C$_{13}$H$_{16}$N$_2$O$_3$Pd in P$\bar{1}$ was studied in r2SCAN+rVV10, where its cell volume V (70 atoms) equals 628.6 Å³. Within r2SCAN, Ga$_2$Ag$_2$LaSr in P$\bar{3}$m1 is found to have a cell volume V (6 atoms) of 151.8 Å³.